Calculated properties

| crystal | space group | theory | result |
|---|---|---|---|
| AlCuPt$_3$ | No. 63 | DFT-r2SCAN | total magnetic moment per formula unit 0.00 μB |
| Ti8Al | I4/mmm | DFT-r2SCAN | magnetic moment per formula unit 0.00 μB |